Calculated properties

Calculations on quaternary Heusler CrFeCoGa with OFR2 (remark: doubtful: it includes the strain energy of another functional's geometry) yield a ΔHf of 0.07 eV per atom.
With r2SCAN with the coupling to phonons, we obtain for CaC₆ in P6/mmm (spin-orbit: if heavy) a r2SCAN electronic specific heat coefficient γ, including any spin-orbit correction of 7.59 mJ/(mol K²).
Calculations on Ba₂SrCu₂HgO₆ in P4/mmm with HSE yield a theoretical smallest direct gap of 2.59 eV and a theoretical SOC-corrected band gap of 1.64 eV.
With r2SCAN+rVV10, we obtain for CaPu₂Br₆ in C2/m an energy above the convex hull of 12 meV per atom, an energy of cohesion of 4.02 eV per atom, a ρ of 5.80 g/cm³ and a formation energy per atom including spin-orbit coupling of -1.889 eV per atom.
Calculations on ScIr₅P in P4/mmm with r²SCAN yield a reflectance at 450 nm of 51 %, a reflectance at 550 nm of 51 %, a reflectance at 633 nm of 52 % and a reflectance at 650 nm of 53 %.
Calculations on the Ag(001)/HfGeO₄(001) (scheelite type) interface with r2SCAN+rVV10 with HSE06 band edges yield an electron injection barrier of 1.40 eV.
Calculations on LaCe₃N₄ in Cmmm with HSE yield a largest magnitude of the magnetisation integrated over one Ce-centred atomic sphere of 0.87 μ_B.
With HSE, we obtain for Sr₃SeO₆ in R3̄ a theoretical electronic band gap of 4.76 eV.
With r²SCAN, we obtain for a neutral Ga-site vacancy (V_{Ga}) in rhombohedral perovskite lanthanum gallate (gallium chemical potential at its upper limit) a defect formation energy (no ionic relaxation) of 10.45 eV and a Δμ_tot of 1 μ_B.
With r²SCAN, we obtain for TaFeOsAl in F4̄3m an avg. Bader charge (Ta) of 1.34 e, an avg. Bader charge (Fe) of -0.60 e, an avg. Bader charge (Os) of -2.77 e and an avg. Bader charge (Al) of 2.04 e.
With r²SCAN, we obtain for scheelite-type dysprosium vanadate a mean Dy on-site force constant of 199 N/m, a mean V on-site force constant of 725 N/m and a mean O on-site force constant of 237 N/m.
Calculations on RaFeRuO6 in P312 with HSE yield a theoretical smallest direct gap of 1.50 eV.
Calculations on KSmIn₂I₆ in R3 with HSE (remark: 4f levels left out) yield a theoretical electronic band gap of 3.08 eV.
With r2SCAN+rVV10, we obtain for HgCd₃Te₄ in P4̄m2 (T = 300 K) a third-order anharmonic force in classically sampled thermal configurations as a percent of the harmonic force of 25, a percentage contribution of four-phonon processes to the scattering of heat-carrying phonons of 36 and a Wigner coherence term as a percentage of total κL of 8.
Calculations on WSi in P4/nmm with GGA-PBEsol yield a ΔHf of -0.34 eV per atom.
With r²SCAN, we obtain for Zr₅GeSb₂ in I4/mcm a Zr 4d contribution to N(EF) in states per eV per Zr atom of 0.81, a Ge 4s contribution to N(EF) in states per eV per Ge atom of 0.006, a Ge 4p contribution to N(EF) in states per eV per Ge atom of 0.10, a Sb 5s contribution to N(EF) in states per eV per Sb atom of 0.008 and a Sb 5p contribution to N(EF) in states per eV per Sb atom of 0.080.
Calculations on Ca2RhZn2 in Immm with r²SCAN yield a width of the photon-energy range with hyperbolic dispersion of 0.07 eV and a ⟨ε2^inter⟩ (800–2500 nm) of 26.
Calculations on the (110) facet of AuSbTe in C2/c (film thickness 4.2 Å) with r²SCAN yield an E_surf of 0.14 J/m².
With r2SCAN+rVV10, we obtain for Sr6AuAs2N in P21/c a DOS at EF with SOC of 0.10 per eV per atom.
Calculations on La₂YAu in P4mm with r²SCAN yield a g(EF) of 0.86 per eV per atom.
With r²SCAN, we obtain for TiPt5Al in P4/mmm an elastic shear modulus of 102 GPa, a Young's modulus (Y) of 265 GPa, a Poisson ratio (ν) of 0.30, a ρ of 16 g/cm³, a modulus of hydrostatic compression of 216 GPa and an AU of 0.31.
With r2SCAN+rVV10, we obtain for C₁₈H₁₀Br₂N₂O₂S in C2/c a Vzz at the Br nucleus of 74.3 ×10²¹ V/m², an asymmetry parameter of the electric field gradient at Br of 0.10, a magnitude of the Br quadrupole coupling constant of 555 MHz and a highest pure quadrupole resonance frequency of bromine of 278 MHz.
With r2SCAN + spin-orbit coupling, we obtain for electrons in Ag2CdSiTe3S in Cm (remark: The undoped crystal's own electrons and holes change the coefficient by 10 μV/K or more up to 10¹⁸ per cm³ at 900 K, and the second set's often at heavier doping and lower temperature too. Those values hang on the gap, and on giving electrons and holes the same relaxation time. r2SCAN usually makes a gap too narrow. HSE06 gives these bands a gap of 1.13 eV) a thermoelectric power (TEP) at 900 K with doping of 1e+18 per cubic centimetre of -376 μV K⁻¹, a thermoelectric power (TEP) at 900 K with doping of 1e+19 per cubic centimetre of -260 μV K⁻¹ and a thermoelectric power (TEP) at 900 K with doping of 1e+20 per cubic centimetre of -141 μV K⁻¹.
With r²SCAN, we obtain for Ir2CuB2 in I4/mmm a Vzz at the Cu nucleus of 1.39 ×10²¹ V/m², an asymmetry parameter of the electric field gradient at Cu of 0.00, a magnitude of the Cu quadrupole coupling constant of 7.41 MHz, a highest pure quadrupole resonance frequency of copper of 3.70 MHz, a Vzz at the B nucleus of -1.31 ×10²¹ V/m² and an asymmetry parameter of the electric field gradient at B of 0.00.
With r²SCAN, we obtain for C14H12ClNO2 in P-1 a r2SCAN-calculated gap in the absence of spin-orbit effects of 2.59 eV.
Calculations on Nb₅S₄ in I4/m with r²SCAN yield an average volume per atom of 17.3 Å³/atom.
With r²SCAN, we obtain for RbEu(SO4)2 in C2/c a Rb-projected ⟨ωph⟩ of 72 1/cm, a Eu-projected ⟨ωph⟩ of 120 1/cm, a S-projected ⟨ωph⟩ of 672 1/cm and an O-projected ⟨ωph⟩ of 503 1/cm.
Calculations on CaRhIr₂B₂ in Cmmm with r²SCAN yield a Vzz at the Ca nucleus of 5.00 ×10²¹ V/m², an asymmetry parameter of the electric field gradient at Ca of 0.19, a magnitude of the Ca quadrupole coupling constant of 4.93 MHz and a highest pure quadrupole resonance frequency of calcium of 1.05 MHz.
Calculations on Fm-3m Xe(100) on Ia-3 Sc2O3(100) with r2SCAN+rVV10 yield an interfacial work of separation of 0.19 J/m², a shortest interatomic distance across the interface of 3.36 angstrom and an interface dipole of -0.47 eV.
With r2SCAN+rVV10, we obtain for C₁₀H₁₄CrN₂NaO₈ in C2/c a stiffness coefficient c46 of 1.6 GPa.
With r²SCAN, we obtain for KLiZnTe₂ in I4̄m2 an elastic shear modulus of 11 GPa and a Young's modulus (Y) of 29 GPa.
Calculations on Na₃ScCr₂S₆ in C2/m with r²SCAN yield a ⟨μ_spin(Cr)⟩ including induced moments of 3 μ_B.